Calculated properties

With PET-OMat-S (machine-learned potential), we obtain for PtNiB₂ (Pmn2₁) a lowest optical phonon frequency at Γ (imaginary shown as negative) of 88.12 cm-1. Calculations on BaTiAs₂O₈ (C2/m) with PBEsol yield a lowest optical phonon frequency at Γ (imaginary shown as negative) of 35.02 cm-1, a mean electronic dielectric constant ε_∞ of 3.840 and a long-wavelength refractive index n_∞ averaged over polarisation directions of 1.960.